Ba<sub>4</sub>PbF<sub>10</sub> in No. 139 by DFT (r2SCAN) -> 5p-projected electron count per Ba site in the occupied bands 5.9, mean energy of the filled barium 5p states measured from the valence band edge -9.35 eV, 6s-projected electron count per Pb site in the occupied bands 1.9, mean energy of the filled lead 6s states measured from the valence band edge -4.37 eV, 6p-projected electron count per Pb site in the occupied bands 0.7, mean energy of the filled lead 6p states measured from the valence band edge -2.85 eV
KPaS<sub>2</sub> in No. 166 by r2SCAN+rVV10 -> 3p-projected electron count per K site in the occupied bands 6.0, DOS-weighted average of E − E<sub>F</sub> over occupied K 3p states -15.29 eV, 6d-projected electron count per Pa site in the occupied bands 2.5, 5f-projected electron count per Pa site in the occupied bands 1.8, DOS-weighted average of E − E<sub>F</sub> over occupied Pa 5f states -1.13 eV, 3p-projected electron count per S site in the occupied bands 4.6